Calculated properties

Q: What does Boltzmann equation in r²SCAN+rVV10, with Ba's mass set to 40 give for barium zinc sulfide (Ba2ZnS3) [Pnma, No. 62] (temperature: 300, mass of: Ba, mass: 40.0)?
A: The relative coherence contribution to the lattice thermal conductivity at 300 K (BTE, r2SCAN, one element's mass changed) is 10.53 %, the four-phonon scattering fraction for heat-carrying modes at 300 K from the Boltzmann transport equation with r2SCAN and an altered atomic mass for one element is 4.8 %, the Λ_50 at 300 K (phonon BTE, r2SCAN, mass of one element changed) is 20.3 nm, the BTE-calculated LTC along the a axis at 300 K using r2SCAN with one element assigned a different mass is 2.49 W/mK, the κ_l,b (300 K, BTE, r2SCAN, mass substitution on one element) is 3.26 W/mK and the phonon thermal conductivity in the c direction at 300 K from the BTE with r2SCAN force constants and one element assigned a different mass is 2.21 W/mK.

Task: estimate the Boltzmann equation in r²SCAN, with S's mass set to 79 result for GeS2 (germanium(IV) sulfide) [Fdd2, No. 43] (temperature: 300, mass of: S, mass: 79.0).
Answer: relative coherence contribution to the lattice thermal conductivity at 300 K (BTE, r2SCAN, one element's mass changed) 19.00 %, four-phonon scattering fraction for heat-carrying modes at 300 K from the Boltzmann transport equation with r2SCAN and an altered atomic mass for one element 33.0 %, Λ_50 at 300 K (phonon BTE, r2SCAN, mass of one element changed) 6.5 nm, BTE-calculated LTC along the a axis at 300 K using r2SCAN with one element assigned a different mass 1.00 W/mK, κ_l,b (300 K, BTE, r2SCAN, mass substitution on one element) 0.77 W/mK and phonon thermal conductivity in the c direction at 300 K from the BTE with r2SCAN force constants and one element assigned a different mass 0.45 W/mK

Q: What does Boltzmann equation in r²SCAN+rVV10, with Mg's mass set to 112.4 give for chalcopyrite MgP2Sn (temperature: 300, grain: 20, mass of: Mg, mass: 112.4)?
A: The relative coherence contribution to the lattice thermal conductivity at 300 K (BTE, r2SCAN, one element's mass changed) is 0.53 %, the four-phonon scattering fraction for heat-carrying modes at 300 K from the Boltzmann transport equation with r2SCAN and an altered atomic mass for one element is 12.6 %, the Λ_50 at 300 K (phonon BTE, r2SCAN, mass of one element changed) is 373.0 nm, the BTE-calculated LTC along the a axis at 300 K using r2SCAN with one element assigned a different mass is 23.23 W/mK, the κ_l,b (300 K, BTE, r2SCAN, mass substitution on one element) is 23.23 W/mK and the phonon thermal conductivity in the c direction at 300 K from the BTE with r2SCAN force constants and one element assigned a different mass is 25.45 W/mK.

Task: estimate the Boltzmann equation in r²SCAN, with Zn's mass set to 300 result for AsIn3Se4Zn [P1, No. 1] (temperature: 300, mass of: Zn, mass: 300.0).
Answer: relative coherence contribution to the lattice thermal conductivity at 300 K (BTE, r2SCAN, one element's mass changed) 1.32 %, four-phonon scattering fraction for heat-carrying modes at 300 K from the Boltzmann transport equation with r2SCAN and an altered atomic mass for one element 7.7 %, Λ_50 at 300 K (phonon BTE, r2SCAN, mass of one element changed) 175.3 nm, BTE-calculated LTC along the a axis at 300 K using r2SCAN with one element assigned a different mass 3.30 W/mK, κ_l,b (300 K, BTE, r2SCAN, mass substitution on one element) 3.59 W/mK and phonon thermal conductivity in the c direction at 300 K from the BTE with r2SCAN force constants and one element assigned a different mass 3.82 W/mK